First-principles data

r2SCAN run on CoRh4Ga3 in Pmmm finished: net magnetic moment per f.u. = 0.00 Bohr magnetons
r2SCAN+rVV10 run on Ta11Pd20Hg8 in Immm finished: net magnetisation = 0.00 μB per formula unit
r2SCAN+rVV10 run on CaCr4C4 in I4/m finished: magnetic moment per formula unit = 2.91 μB
PBEsol run on Y8Fe in P-62m (remark: another spin order may be lower) finished: magnetic moment = 1.16 μB/formula unit
r2SCAN run on AuO in P2_1/c finished: total spin moment = 0.00 μB per formula unit
r2SCAN+D4 run on PCl3 in P6_3 finished: net magnetic moment per f.u. = 0.00 Bohr magnetons
GAM run on Co3PtNi2Cu2Al8 in I4mm (remark: another spin order may be lower) finished: net moment per formula unit = 1.96 μB
HSE06 run on In3AlO6 in R-3 finished: total spin moment = 0.00 μB/formula unit